Computed values

compound, space group, functional, result
orthorhombic Cd4 Mg1 S2 Se3, Imm2, DFT-r2SCAN, unit cell volume 537.0 Å³; number of formula units Z 2; volume per atom 26.85 Å³
monoclinic Ba4 F2 O3, C2/m, DFT-PBEsol, volume of the conventional unit cell 410.1 Å³; number of atoms in the cell 18
cubic Al1 Cr1, Fd-3m, DFT-r2SCAN, volume of the conventional unit cell (Z = 8) 220.7 Å³; volume per atom 13.80 Å³
monoclinic Ba2 Cu1 O6 Te1, C2/m, DFT-r2SCAN, cell volume V (Z = 4) 568.4 Å³; volume per atom 14.21 Å³
MoCoP2, P-3m1, DFT-PBE, unit cell volume 52.93 Å³; number of atoms in the cell 4
cubic zinc monoselenide, -, MACE-MPA-0+D3(BJ) (machine-learned potential), volume of the unit cell 182.6 Å³; number of atoms in the cell 8
RbZnSb2, P21/c, DFT-r2SCAN, unit-cell volume 560.8 Å³; number of formula units Z 4
monoclinic Co1 Si2 Zr2, C2/m, DFT-r2SCAN, unit cell volume 319.8 Å³; number of formula units Z 4
rhombohedral Ca1 Co4 O5, R-3m, r2SCAN+U, unit-cell volume (hexagonal axes) 312.9 Å³; number of formula units Z 3
magnesite (magnesium carbonate), R-3c, DFT-HSE06, "volume of the conventional unit cell (hexagonal axes, Z = 6) 280.2 Å³"
tetragonal Fe4 Si7 V4, I4/mmm, DFT-PBE, conventional cell volume 734.4 Å³; number of atoms in the cell 60
orthorhombic B4 Ti1 V2, Immm, DFT-r2SCAN, volume of the conventional unit cell (14 atoms) 122.8 Å³
tetragonal Hf1 Si2 Ta1, P4/mmm, DFT-r2SCAN, volume of the conventional unit cell (4 atoms) 71.44 Å³
orthorhombic Al4 In1 P4 Sb1, Imm2, DFT-PBEsol, cell volume (20 atoms) 457.9 Å³; volume per atom 22.89 Å³
cubic Ru3 Ta1, Pm-3m, SevenNet-0 (machine-learned potential), unit cell volume 59.58 Å³; number of atoms in the cell 4; volume per atom 14.89 Å³
tetragonal La1 Pd6 Sb1, P4/mmm, DFT-r2SCAN, unit cell volume (8 atoms) 139.6 Å³
ScTiN2, P4/mmm, DFT-PBE, unit cell volume 41.89 Å³; number of atoms in the cell 4
tetragonal Al1 Mg2 Zr2, I4/mmm, DFT-HSE06, volume of the conventional unit cell (Z = 2) 210.9 Å³
Zr6AlN, R-3, r2SCAN+D3(BJ), volume of the unit cell (hexagonal axes) 472.6 Å³; number of atoms in the cell 24
CdAu4As2, R-3m, PET-OMAD-S (machine-learned potential), unit cell volume (hexagonal axes) 382.6 Å³; number of atoms in the cell 21; volume per atom 18.22 Å³
LaYIn2Bi2Sb2, Pm, r2SCAN+rVV10, volume of the conventional unit cell 234.2 Å³; number of atoms in the cell 8
Bi2OS2, P4/nmm, HSE06+D3, volume of the unit cell 208.3 Å³; number of atoms in the cell 10
tetragonal Bi1 Hf2 Sb1 Ti2, I4mm, DFT-PBEsol, unit cell volume 242.9 Å³; number of atoms in the cell 12; volume per atom 20.24 Å³
tetragonal Ag1 P1 Pt5, P4/mmm, MACE-MPA-0 (machine-learned potential), cell volume V (7 atoms) 110.2 Å³
rhombohedral Cu1 Nb1 P2, R-3m, DFT-PBEsol, "cell volume (hexagonal axes, Z = 3) 175.7 Å³"
orthorhombic Hf1 Ta1 W1, Imma, DFT (LDA), cell volume 218.6 Å³; number of atoms in the cell 12; volume per atom 18.21 Å³
Y3IrPd2, Cmmm, DFT-r2SCAN, volume of the conventional unit cell (Z = 4) 501.6 Å³
orthorhombic Ag5 S4 Sb1, Cmc2₁, DFT-r2SCAN, unit cell volume 850.0 Å³; number of formula units Z 4
orthorhombic As3 Cs1 K1, Fmmm, PET-MAD-S 1.6 (machine-learned potential), cell volume 1448 Å³; number of atoms in the cell 40
triclinic Nb3 Ta10, P-1, DFT-r2SCAN, volume of the unit cell (13 atoms) 234.7 Å³; volume per atom 18.05 Å³
orthorhombic Pd7 Pt1, Cmmm, PET-MAD-S 1.6 (machine-learned potential), unit cell volume 239.1 Å³; number of atoms in the cell 16; volume per atom 14.94 Å³
tetragonal Cd3 Mg3 S4 Se2, P4mm, DFT-r2SCAN, unit-cell volume (Z = 1) 239.8 Å³